Simulation summary

BaZnSiO4 (barium zinc orthosilicate) (P63, hexagonal), holes in the valence band; r²SCAN+SOC (remark: The holes are so heavy that they may hop rather than move in bands, which the calculation assumes); Seebeck coefficient at 300 K (doping 1e+18 per cm³): 741 μV/K; Seebeck coefficient at 300 K (doping 1e+19 per cm³): 543 μV/K; Seebeck coefficient at 300 K (doping 1e+20 per cm³): 346 μV/K; Seebeck coefficient at 300 K (doping 1e+21 per cm³): 161 μV/K
TbAgTe2 (P-421m); r²SCANh (remark: 4f moments left out); net moment: 0.00 μB/atom